## InGaO2 (R-3m), for T = 600 K
r²SCAN results
cubic forces at classical thermal displacements percent of harmonic: 23
four phonon percent of heat carrying phonons scattering: 13
tunnelling percent of conductivity: 3

## Cs3AlGe2O7 (C2/c), at 300 K
r²SCAN results
cubic forces at classical thermal displacements percent of harmonic: 17
four phonon percent of heat carrying phonons scattering: 15
tunnelling percent of conductivity: 22

## BiRhO3 (R3c), for T = 300 K
r²SCAN results
cubic forces at classical thermal displacements percent of harmonic: 16
four phonon percent of heat carrying phonons scattering: 5
tunnelling percent of conductivity: 3

## SrGe2B2O8 (Pnma), for T = 600 K
r²SCAN results
cubic forces at classical thermal displacements percent of harmonic: 19
four phonon percent of heat carrying phonons scattering: 21
tunnelling percent of conductivity: 36

## La2ScRhO6 (P2_1/c), for T = 600 K
r²SCAN results
cubic forces at classical thermal displacements percent of harmonic: 21
four phonon percent of heat carrying phonons scattering: 10
tunnelling percent of conductivity: 22

## SnIrS (P2_1/c), for T = 300 K
r²SCAN results
cubic forces at classical thermal displacements percent of harmonic: 15
four phonon percent of heat carrying phonons scattering: 3
tunnelling percent of conductivity: 1

## Sr6MnIn(BO3)6 (P-1), for T = 600 K
r2SCAN+U results
cubic forces at classical thermal displacements percent of harmonic: 20
four phonon percent of heat carrying phonons scattering: 11
tunnelling percent of conductivity: 37

## HgCd2SeS2 (Cmc2_1), for T = 300 K
r2SCAN+rVV10 results
cubic forces at classical thermal displacements percent of harmonic: 25
four phonon percent of heat carrying phonons scattering: 39
tunnelling percent of conductivity: 12